DFT results

According to PET-MAD-S 1.6+D3(BJ) (machine-learned potential), In5GaN6 in P-4m2 has a cell volume V of 176.2 Å³ and a number of atoms in the cell of 12. At the PBE level, cubic Al4 As3 P1 in P-43m shows a cell volume V of 185.8 Å³ and a number of formula units Z of 1.